| compound | symmetry | system | functional | electronic heat capacity coefficient [mJ/(mol K²)] |
|---|---|---|---|---|
| MoHfZr | I4mm | - | PBEsol+DMFT | 12.048 |
| NiSb₄Te₇ | P3̄m1 | at 6 GPa | PBEsol+DMFT | 17.46 |
| Ni₅PTe₂ | I4/mmm | - | PBEsol+DMFT | 13.768 |
| FeMn₃Ti₂ | R3̄m | - | PBEsol+DMFT | 39.390 |